Q: What does r2SCAN give for NaMg3(HPO4)2(PO4) [C2/c]?
A: The H–O nearest-neighbor distance is 1.05 Å, the P–O nearest-neighbor distance is 1.52 Å, the Mg–O nearest-neighbor distance is 2.03 Å and the Na–O nearest-neighbor distance is 2.31 Å.

Task: estimate the r²SCAN+rVV10 result for FrNa2SbS4 [I-42m].
Answer: Sb–S nearest-neighbor distance 2.34 Å, Na–S nearest-neighbor distance 2.83 Å and Fr–S nearest-neighbor distance 3.52 Å

Task: estimate the r2SCAN result for NiY₂Si [Amm2, no. 38].
Answer: Ni–Si nearest-neighbor distance 2.45 Å and Y–Ni nearest-neighbor distance 2.94 Å

Q: What does r2SCAN give for SnPd₂LaSb [P4/nmm, no. 129]?
A: The Pd–Sb nearest-neighbor distance is 2.61 Å, the Pd–Sn nearest-neighbor distance is 2.69 Å and the La–Sb nearest-neighbor distance is 3.43 Å.

Q: What does r2SCAN give for Hf9W4S [P63/mmc]?
A: The Hf–S nearest-neighbor distance is 2.68 Å, the shortest W–W distance is 2.71 Å and the Hf–W nearest-neighbor distance is 2.88 Å.

Task: estimate the r²SCAN+rVV10 result for ScRbBr₃ [P6₃/mmc, no. 194].
Answer: Sc–Br nearest-neighbor distance 2.73 Å and Rb–Br nearest-neighbor distance 3.74 Å

Q: What does r²SCAN+U give for SrLaMo2O8 [I-4]?
A: The Mo–O nearest-neighbor distance is 1.78 Å, the La–O nearest-neighbor distance is 2.46 Å and the Sr–O nearest-neighbor distance is 2.58 Å.

Q: What does r2SCAN give for KLiAgPS4 [I-4]?
A: The P–S nearest-neighbor distance is 2.05 Å, the Li–S nearest-neighbor distance is 2.50 Å, the Ag–S nearest-neighbor distance is 2.61 Å and the K–S nearest-neighbor distance is 3.17 Å.

Task: estimate the r²SCAN+U result for PdNiO₃ [Imm2, no. 44].
Answer: Ni–O nearest-neighbor distance 2.01 Å and Pd–O nearest-neighbor distance 2.02 Å

Task: estimate the r²SCAN+U+rVV10 result for WBr₃Cl [P1̄, no. 2].
Answer: W–Cl nearest-neighbor distance 2.44 Å and W–Br nearest-neighbor distance 2.47 Å

Task: estimate the r²SCAN+rVV10 result for Sn₂CdBr₆ [R3̄m, no. 166].
Answer: Cd–Br nearest-neighbor distance 2.82 Å and Sn–Br nearest-neighbor distance 2.98 Å

Q: What does r2SCAN give for In₇AuSr₂ [P4mm, no. 99]?
A: The Au–In nearest-neighbor distance is 2.68 Å, the shortest In–In distance is 2.80 Å, the Sr–Au nearest-neighbor distance is 3.58 Å and the Sr–In nearest-neighbor distance is 3.60 Å.

Task: estimate the r²SCAN+rVV10 result for URb₂Sb₂S₆ [C2/m, no. 12].
Answer: U–S nearest-neighbor distance 2.68 Å, Sb–S nearest-neighbor distance 2.72 Å and Rb–S nearest-neighbor distance 3.32 Å

Q: What does r²SCAN+rVV10 give for C₆H₃CsN₂O₆ [P1̄, no. 2]?
A: The O–H nearest-neighbor distance is 0.99 Å, the C–H nearest-neighbor distance is 1.08 Å, the O–N nearest-neighbor distance is 1.24 Å, the C–O nearest-neighbor distance is 1.25 Å, the shortest C–C distance is 1.37 Å and the Cs–O nearest-neighbor distance is 2.94 Å.

Task: estimate the r²SCAN+U result for cubic double perovskite FeCoLa₂O₆.
Answer: Co–O nearest-neighbor distance 1.89 Å, Fe–O nearest-neighbor distance 1.96 Å and La–O nearest-neighbor distance 2.72 Å

Task: estimate the r2SCAN result for K₃SrCO₇P [P2₁/m, no. 11].
Answer: C–O nearest-neighbor distance 1.29 Å, P–O nearest-neighbor distance 1.55 Å, Sr–O nearest-neighbor distance 2.42 Å and K–O nearest-neighbor distance 2.61 Å

Task: estimate the r²SCAN+rVV10 result for GaRb₄Br₅ [I4, no. 79].
Answer: Ga–Br nearest-neighbor distance 2.72 Å and Rb–Br nearest-neighbor distance 3.38 Å

Task: estimate the r2SCAN result for Fe₂HfP₂ [P2₁/m, no. 11].
Answer: Fe–P nearest-neighbor distance 2.08 Å and Hf–P nearest-neighbor distance 2.63 Å

Task: estimate the r²SCAN+rVV10 result for SnNa₃Cl₆ [R3, no. 146].
Answer: Sn–Cl nearest-neighbor distance 2.63 Å and Na–Cl nearest-neighbor distance 2.73 Å

Q: What does r²SCAN+U give for Fe₄MnZnO₈ [F4̄3m, no. 216]?
A: The Zn–O nearest-neighbor distance is 1.98 Å, the Mn–O nearest-neighbor distance is 2.00 Å and the Fe–O nearest-neighbor distance is 2.03 Å.

Q: What does r²SCAN+rVV10 give for GaBiTl₂O₄ [Pmn2₁, no. 31]?
A: The Ga–O nearest-neighbor distance is 1.82 Å, the Bi–O nearest-neighbor distance is 2.10 Å and the Tl–O nearest-neighbor distance is 2.41 Å.

Q: What does r2SCAN give for Na3MnNp3S8 [R-3m]?
A: The Mn–S nearest-neighbor distance is 2.65 Å, the Np–S nearest-neighbor distance is 2.73 Å and the Na–S nearest-neighbor distance is 2.88 Å.

Task: estimate the r2SCAN result for ZrGeSi [Cmcm, no. 63].
Answer: shortest Si–Si distance 2.40 Å, shortest Ge–Ge distance 2.64 Å and Zr–Si nearest-neighbor distance 2.76 Å

Q: What does r2SCAN give for AgRhY₄ [F4̄3m, no. 216]?
A: The Y–Rh nearest-neighbor distance is 2.80 Å, the shortest Ag–Ag distance is 3.09 Å and the Y–Ag nearest-neighbor distance is 3.24 Å.

Task: estimate the r2SCAN result for Rb2MoO2F4 [Cmc21].
Answer: Mo–O nearest-neighbor distance 1.72 Å, Mo–F nearest-neighbor distance 1.90 Å and Rb–F nearest-neighbor distance 2.84 Å

Task: estimate the r2SCAN result for BaCa2Zn [Immm].
Answer: Ca–Zn nearest-neighbor distance 3.11 Å and Ba–Zn nearest-neighbor distance 3.65 Å

Task: estimate the r2SCAN result for Mo₂ScLiO₈ [P3̄m1, no. 164].
Answer: Mo–O nearest-neighbor distance 1.70 Å, Sc–O nearest-neighbor distance 2.09 Å and Li–O nearest-neighbor distance 2.28 Å

Task: estimate the r2SCAN result for PdLi₈O₆ [R3̄, no. 148].
Answer: Li–O nearest-neighbor distance 1.88 Å and Pd–O nearest-neighbor distance 2.05 Å

Q: What does r2SCAN give for TiAu9 [C2/m]?
A: The shortest Au–Au distance is 2.83 Å and the Ti–Au nearest-neighbor distance is 2.86 Å.

Q: What does r2SCAN give for CoPd5 [R32]?
A: The shortest Pd–Pd distance is 2.72 Å and the Co–Pd nearest-neighbor distance is 2.74 Å.

Q: What does r2SCAN give for InZnON [Pca2₁, no. 29]?
A: The Zn–N nearest-neighbor distance is 1.97 Å, the Zn–O nearest-neighbor distance is 2.01 Å and the In–N nearest-neighbor distance is 2.13 Å.

Q: What does r2SCAN give for In₃AuSc₄ [P4/mmm, no. 123]?
A: The Sc–Au nearest-neighbor distance is 2.91 Å and the Sc–In nearest-neighbor distance is 3.12 Å.